Computed values

When a TiSi (001) [Pnma]/LaTaO4 (011) [P2_1/c] junction is calculated with r²SCAN+rVV10, the shortest interatomic distance across the interface is 1.71 angstrom and the dipole-induced potential shift at the interface is -0.15 eV.
When BiRuS in P21/c is calculated with r2SCAN, the conduction band edge slope dE_c/dT at 300 K with fixed lattice parameters is -0.09 meV/K, the ZPR_c at fixed lattice constants is -19 meV and the conduction band edge shift at 300 K (fixed lattice) is -36 meV.